When As1 Bi1 Hf1 Ti1 (P-6m2) is calculated with r2SCAN, the bismuth 6p occupation number per atom is 3.6, the occupied Bi 6p band centre relative to E_F is -2.94 eV, the arsenic 4s occupation number per atom is 1.5, the occupied As 4s band centre relative to E_F is -12.07 eV, the arsenic 4p occupation number per atom is 3.8 and the occupied As 4p band centre relative to E_F is -4.17 eV.
We ran r2SCAN+U on Cu2 F2 H3 K1 O8 P2 (C2/m) and found that its potassium 3p occupation number per atom is 6.0, its DOS-weighted average of E − E_VBM over occupied K 3p states is -11.16 eV, its copper 3d occupation number per atom is 9.2, its DOS-weighted average of E − E_VBM over occupied Cu 3d states is -3.18 eV, its hydrogen 1s occupation number per atom is 0.3 and its DOS-weighted average of E − E_VBM over occupied H 1s states is -7.21 eV.
We ran r2SCAN+rVV10 on Ba4Co2Se4I5 (I4/m) and found that its barium 5p occupation number per atom is 6.0, its DOS-weighted average of E − E_VBM over occupied Ba 5p states is -13.43 eV, its cobalt 3d occupation number per atom is 7.5, its DOS-weighted average of E − E_VBM over occupied Co 3d states is -2.83 eV, its selenium 4p occupation number per atom is 4.9 and its DOS-weighted average of E − E_VBM over occupied Se 4p states is -2.89 eV.
When Se3 Sn1 Sr1 (Pnma) is calculated with r2SCAN+rVV10, the tin 5s occupation number per atom is 1.3, the DOS-weighted average of E − E_VBM over occupied Sn 5s states is -7.80 eV, the tin 5p occupation number per atom is 2.1, the selenium 4p occupation number per atom is 4.8 and the DOS-weighted average of E − E_VBM over occupied Se 4p states is -2.27 eV.
We ran r2SCAN+rVV10 on Ag2 Cl8 Cs1 Tc1 (P-1) and found that its chlorine 3p occupation number per atom is 5.4 and its DOS-weighted average of E − E_VBM over occupied Cl 3p states is -2.77 eV.
When C3H10NO5P (P21/c) is calculated with r2SCAN+rVV10, the oxygen 2p occupation number per atom is 4.9, the DOS-weighted average of E − E_VBM over occupied O 2p states is -2.66 eV, the nitrogen 2p occupation number per atom is 4.0 and the DOS-weighted average of E − E_VBM over occupied N 2p states is -6.39 eV.
We ran r2SCAN on Ba2MgSbO6 (R-3m) and found that its oxygen 2p occupation number per atom is 5.2 and its occupied O 2p band centre relative to E_F is -1.69 eV.
We ran r2SCAN on Ba2 Ga1 Pd4 Zn3 (P-4m2) and found that its barium 5p occupation number per atom is 6.0, its occupied Ba 5p band centre relative to E_F is -13.52 eV, its palladium 4d occupation number per atom is 9.6, its occupied Pd 4d band centre relative to E_F is -3.02 eV, its zinc 3d occupation number per atom is 10 and its occupied Zn 3d band centre relative to E_F is -7.31 eV.
We ran r2SCAN+rVV10 on Au2 Br8 Cd1 (C2/c) and found that its cadmium 4d occupation number per atom is 10, its DOS-weighted average of E − E_VBM over occupied Cd 4d states is -7.37 eV, its gold 5d occupation number per atom is 9.2, its DOS-weighted average of E − E_VBM over occupied Au 5d states is -3.82 eV, its bromine 4p occupation number per atom is 5.3 and its DOS-weighted average of E − E_VBM over occupied Br 4p states is -1.72 eV.
We ran r2SCAN+rVV10 on C4H14Cl4N2Pd (P2_1/c) and found that its nitrogen 2p occupation number per atom is 3.9, its DOS-weighted average of E − E_VBM over occupied N 2p states is -8.43 eV, its hydrogen 1s occupation number per atom is 0.6, its DOS-weighted average of E − E_VBM over occupied H 1s states is -6.55 eV, its palladium 4d occupation number per atom is 8.8 and its DOS-weighted average of E − E_VBM over occupied Pd 4d states is -1.73 eV.
We ran r2SCAN on Fe1 Pd1 Rh2 (P4/mmm) and found that its iron 3d occupation number per atom is 6.4, its occupied Fe 3d band centre relative to E_F is -3.72 eV, its rhodium 4d occupation number per atom is 8.3, its occupied Rh 4d band centre relative to E_F is -2.68 eV, its palladium 4d occupation number per atom is 9.2 and its occupied Pd 4d band centre relative to E_F is -2.92 eV.
We ran r2SCAN on GaNbF6 (P312) and found that its fluorine 2p occupation number per atom is 5.5 and its DOS-weighted average of E − E_VBM over occupied F 2p states is -3.77 eV.